| crystal | symmetry | functional | remark | highest optical phonon frequency at Γ [cm-1] |
|---|---|---|---|---|
| hcp Ru | P63/mmc | DFT (PBEsol) | without LO-TO splitting | 267 |
| InTiTaO6 | P2_1/c, monoclinic | r2SCAN meta-GGA | without LO-TO splitting | 846 |